First-principles data

When chalcopyrite copper aluminum selenide is calculated with derived from AMSET without the carriers' screening of phonons (r²SCAN's bands fitted to HSE06's, with spin-orbit coupling), and from the phonons' Boltzmann equation (r²SCAN), the ZT_max (p-type, T = 600 K, κph scaled from 300 K) is 0.306.
We ran derived from AMSET without the carriers' screening of phonons (r²SCAN's bands fitted to HSE06's, with spin-orbit coupling), and from the phonons' Boltzmann equation (r²SCAN) on CuBe2GaS4 [I-42m] and found that its ZT_max (p-type, T = 600 K, κph scaled from 300 K) is 0.082.
We ran derived from AMSET without the carriers' screening of phonons (r²SCAN's bands fitted to HSE06's, with spin-orbit coupling), and from the phonons' Boltzmann equation (r²SCAN) on Tl₂CuCdScTe₄ [Cm] and found that its ZT_max (p-type, T = 600 K, κph scaled from 300 K) is 1.09.
We ran derived from AMSET without the carriers' screening of phonons (r²SCAN's bands fitted to HSE06's, with spin-orbit coupling), and from the phonons' Boltzmann equation (r²SCAN) on BaSiP₂ [C2/c] and found that its ZT_max (p-type, T = 600 K, κph scaled from 300 K) is 0.362.
We ran derived from AMSET without the carriers' screening of phonons (r²SCAN's bands fitted to HSE06's, with spin-orbit coupling), and from the phonons' Boltzmann equation (r²SCAN) on chalcopyrite silver selenogallate [I4̄2d] and found that its ZT_max (p-type, T = 600 K, κph scaled from 300 K) is 0.744.